DFT results

When NaCl-type PaC is calculated with r²SCAN, the volume is 16.4 Å³/atom.
We ran r²SCAN on skutterudite FeAs3 and found that its largest atomic moment is 1.30 μB, its magnetisation is 0.00 T, its size of the spin polarisation at Fermi level is 0.00 % and its lead of parallel spins over the best other order is -7 meV per magnetic atom.